crystal	symmetry	theory	plasma frequency ω_p [eV]	v_F,rms [×10⁵ m/s]	ρλ [×10⁻¹⁶ Ω m²]	lowest free-carrier plasma energy [eV]	ω_p,max [eV]	ρ_0λ along the best axis [×10⁻¹⁶ Ω m²]
V2MoCr3	Cmmm	r2SCAN meta-GGA	5.53	4.60	8.39	4.96	6.15	6.86